Simulation summary

[PBEsol] Cd2CaP2 [P-3m1], -2% isotropic strain within the (0001) plane (remark: doubtful): mean electronic relative permittivity = 11.90, long-wavelength refractive index (mean over directions) = 3.449
[r2SCAN] RuMnBaAs2 [I-4m2]: field gradient Vzz (Ba) = -8.33 ×10²¹ V/m², field gradient's asymmetry (Ba) = 0.00, quadrupole coupling size (Ba) = 47.5 MHz, highest NQR line (Ba) = 23.8 MHz, field gradient Vzz (Mn) = 3.77 ×10²¹ V/m², field gradient's asymmetry (Mn) = 0.00
[r2SCAN] ScGa [Cmcm]: formation energy = -0.68 eV/atom
[r2SCAN] Hf3In2S6 [C2/m]: states at the Fermi level per eV per atom of its element (In 5s) = 0.047, states at the Fermi level per eV per atom of its element (In 5p) = 0.37, states at the Fermi level per eV per atom of its element (Hf 5d) = 0.70, states at the Fermi level per eV per atom of its element (S 3p) = 0.083
[HSE06] 4H-SiC, nitrogen-nitrogen pair (N_i–N_i): net spin moment (charge 0) = 0 μB, net spin moment (charge -2) = 0 μB
[r²SCAN+U] U5Na7Si4O24 [P-1]: mean Bader charge (Na) = 0.90 e, mean Bader charge (U) = 2.88 e, mean Bader charge (Si) = 3.31 e, mean Bader charge (O) = -1.41 e
[HSE06] YLuO4 [Cm] (remark: doubtful: it includes the strain energy of another functional's geometry): formation energy = -3.11 eV/atom
[r²SCAN+U+rVV10] TlMnPdCl6 [P1]: electron mass (at 6° from the normal to the ab plane) = 1.8 m_e, electron mass (at 6° from a) = 6.7 m_e, electron mass (at 7° from the normal to the ac plane) = 40 m_e
[r2SCAN] Y3SiS2 [P-3m1]: mean Bader charge (Y) = 1.75 e, mean Bader charge (Si) = -2.06 e, mean Bader charge (S) = -1.60 e
[linear response in r²SCAN] Cu2Ti3 [I4/mmm]: electron-phonon coupling λ = 2.05
[r2SCAN] Pa8Ce [I4/mmm]: formation energy = 0.04 eV/atom
[PBEsol] Cu2SrO2 [I41/amd], under uniaxial strain of +1.6% in the [110] direction: volume = 14.4 Å³/atom
[PBEsol+DMFT] CrCo2S4 [I-42m]: largest lasting moment of a d shell in the paramagnet = 0.907 μB, largest instantaneous moment of a d shell = 1.928 μB, mass enhancement of the quasiparticles = 2.103
[r2SCAN] SnP4O11 [P-1]: electrons per atom (filled shells, O 2p) = 4.8, band centre from the valence band top (filled shells, O 2p) = -4.23 eV
[r²SCAN+rVV10] Nb2MnS6 [C2/m]: mean phonon frequency = 250 cm-1, Debye temperature of the mean phonon frequency = 480 K, widest phonon gap = 0 cm-1, zero point energy = 46.6 meV/atom, isochoric specific heat at 298 K = 0.453 J/(g K)
[r2SCAN] Pd3SrTe [I4mm]: interband ε2 (0.5 eV) = 14, interband ε2 (0.75 eV) = 17, interband ε2 (1 eV) = 23, interband ε2 (1.25 eV) = 24, interband ε2 (1.5 eV) = 16, interband ε2 (2 eV) = 14
[r2SCAN] Ir5La2B2 [R-3m]: electrons per atom (filled shells, La 5d) = 2.2, band centre from the Fermi level (filled shells, La 5d) = -2.97 eV, electrons per atom (filled shells, La 4f) = 0.3, band centre from the Fermi level (filled shells, La 4f) = -1.97 eV, electrons per atom (filled shells, Ir 5d) = 7.9, band centre from the Fermi level (filled shells, Ir 5d) = -3.02 eV
[r2SCAN] (10-11) Al7Cu2Ca3 surface [R-3m], Ca-terminated, with Al, Ca and Cu beneath and, on the other side, Al-terminated, with Ca and Cu beneath: mean surface energy = 1.08 J/m², mean tensile surface stress averaged over directions = 1.1 N/m
[r2SCAN] Sc3Ag2Zn [P-3m1]: nearest neighbours (Sc–Ag) = 2.90 Å, nearest neighbours (Sc–Zn) = 2.90 Å
[r2SCAN] Gd2PbO2 [I4/mmm]: volume = 21.3 Å³/atom
[r²SCAN+rVV10] RbEuSiS4 [P212121]: rms displacement at 298 K (Si, a) = 0.103 Å, rms displacement at 298 K (Si, b) = 0.104 Å, rms displacement at 298 K (Si, c) = 0.110 Å, rms displacement at 298 K (S, a) = 0.119 Å, rms displacement at 298 K (S, b) = 0.121 Å, rms displacement at 298 K (S, c) = 0.121 Å
[r²SCAN+D3(BJ)] Ga2AlAg3S6 [P31m]: hole mass (harmonic mean over directions) = 0.616 m_e
[r2SCAN] Nb6Co16Si7 [Fm-3m], (111) surface, ending in 3 Co over Co: work function = 4.26 eV
[r²SCAN+rVV10] Bi2Au [P-3m1]: field gradient Vzz (Bi) = 6.68 ×10²¹ V/m², field gradient's asymmetry (Bi) = 0.00, quadrupole coupling size (Bi) = 68.2 MHz, highest NQR line (Bi) = 11.4 MHz